r2SCAN run on Ru2MgSrO8 (P-3m1, #164) finished: ΔE to next VB (same spin) = 0.02 eV
r2SCAN+U run on MnVF5·2H2O (Imma) finished: ΔE to next VB (same spin) = 0.06 eV
r2SCAN+rVV10 run on UK5Se5 (C2/m, #12) finished: ΔE to next VB (same spin) = 0.00 eV
r2SCAN run on Ag5GdRa2S6 (C2/m, #12) finished: ΔE to next VB (same spin) = 0.27 eV
r2SCAN run on Mn3K2S4 (P2/c, #13) finished: ΔE to next VB (same spin) = 0.20 eV
r2SCAN run on Sr4RuO6 (R-3c) finished: ΔE to next VB (same spin) = 0.66 eV
r2SCAN+U run on CaFe2O4 (Cmcm) finished: ΔE to next VB (same spin) = 0.00 eV
r2SCAN+rVV10 run on C20H16FeN6O10 (P-1, #2) finished: ΔE to next VB (same spin) = 2.34 eV, splitting between the highest spin-up and highest spin-down valence states = 1.52 eV
r2SCAN+U run on MoCoSr2O6 (P21/c, #14) finished: ΔE to next VB (same spin) = 0.00 eV
r2SCAN+U run on Sr4Mn3O10 (I4/mmm) finished: ΔE to next VB (same spin) = 0.02 eV
r2SCAN+U run on Cs2RbUCl6 (Pmmn) finished: ΔE to next VB (same spin) = 0.00 eV
r2SCAN+U run on Ca2Mn(BO3)2 (C2/m) finished: ΔE to next VB (same spin) = 0.33 eV
r2SCAN+rVV10 run on AgRb2Br3Cl (Amm2, #38) finished: ΔE to next VB (same spin) = 0.86 eV
r2SCAN run on TcBa2K3O6 (C2/m, #12) finished: ΔE to next VB (same spin) = 0.05 eV
r2SCAN run on Cu2OCl2 (Fddd, #70) finished: ΔE to next VB (same spin) = 0.00 eV
r2SCAN+U run on Mn2CuRb3Cl9 (C2/m, #12) finished: ΔE to next VB (same spin) = 0.22 eV
r2SCAN run on IrNaAsO6 (P-31c, #163) finished: ΔE to next VB (same spin) = 0.00 eV
r2SCAN run on ZrCoRbS3 (P21/m, #11) finished: ΔE to next VB (same spin) = 0.44 eV
r2SCAN+U run on TlCeC2O6 (C2/c, #15) finished: ΔE to next VB (same spin) = 0.00 eV, splitting between the highest spin-up and highest spin-down valence states = 2.06 eV
r2SCAN+U run on CdFe2F6 (P42/mnm) finished: ΔE to next VB (same spin) = 0.00 eV
r2SCAN+rVV10 run on NpNaK2Br8 (P2/m, #10) finished: ΔE to next VB (same spin) = 0.00 eV
r2SCAN+U run on LiFeGeO4 (Imma) finished: ΔE to next VB (same spin) = 0.18 eV
r2SCAN+U run on CrIn2MnO6 (P1, #1) finished: ΔE to next VB (same spin) = 0.30 eV
r2SCAN run on PuMn3Na2S6 (C2/m, #12) finished: ΔE to next VB (same spin) = 0.05 eV